Computed values

## Cd3Cl2IN in Pm
rVV10 results
volume of the conventional unit cell: 192.1 Å³
number of formula units Z: 1

## GeO6Si2 in C222
SevenNet-l3i5+D3(BJ) (machine-learned potential) results
unit-cell volume: 264.2 Å³
number of atoms in the cell: 18
volume per atom: 14.68 Å³

## NiSi2Zr in Pmn21
GGA-PBEsol results
unit cell volume (8 atoms): 112.5 Å³

## AuCa2Sb in Fm-3m
DFT-LDA results
cell volume V: 388.6 Å³
number of atoms in the cell: 16